Computed values

| compound | space group | method | result |
|---|---|---|---|
| BaLaSbO5 | I4/mmm | DFT-r2SCAN | conventional cell volume 538.6 Å³; number of atoms in the cell 32 |
| intermetallic TiCo₄Al₃ | I4/mmm, tetragonal | PET-OMat-S (machine-learned potential) | conventional cell volume 191.3 Å³; number of formula units Z 2 |
| Cd₅SSeTe₃ | R3m, rhombohedral | DFT-HSE06 | conventional cell volume (hexagonal axes) 958.3 Å³; number of formula units Z 3 |
| intermetallic CaTi₂Ga₂ | P4/nmm, tetragonal | DFT-PBEsol | conventional cell volume 202.7 Å³; number of formula units Z 2 |
| tungsten trioxide | P6₃22, hexagonal | MACE-MPA-0 (machine-learned potential) | conventional cell volume 98.78 Å³; number of formula units Z 2 |
| copper nickel chromium oxide CuNi₂CrO₆ | P-1, triclinic | r2SCAN+U | conventional cell volume 210.0 Å³; number of atoms in the cell 20 |
| ZnHg4STe4 | Imm2 | DFT-PBEsol | conventional cell volume 621.3 Å³; number of formula units Z 2 |
| germanium dioxide | Pn-3m, cubic | B3LYP | conventional cell volume (Z = 2) 65.82 Å³ |
| C₄H₁₂N₂S₂Zn | C2/c, monoclinic | r2SCAN+rVV10 | conventional cell volume 816.5 Å³; number of atoms in the cell 84 |
| zincblende lutetium nitride | - | DFT-HSE06 | conventional cell volume 134.8 Å³; number of atoms in the cell 8 |
| Cl₄MnO₂Re | I4/m, tetragonal | r2SCAN+rVV10 | conventional cell volume 329.4 Å³; number of formula units Z 2 |
| intermetallic LaPtGa₃ | I-4m2, tetragonal | DFT-r2SCAN | conventional cell volume (Z = 2) 196.2 Å³ |